Calculated properties

r2SCAN+U gives tetragonal As1 O10 V3 in P-4m2 a critical tensile strain εc at peak stress of 12 % and a σ_ideal (tension ∥ c) of 1.20 GPa. r2SCAN meta-GGA gives trigonal N1 Ta2 in P-3m1 a critical tensile strain εc at peak stress of 24 % and a σ_ideal (tension ∥ c) of 45.5 GPa.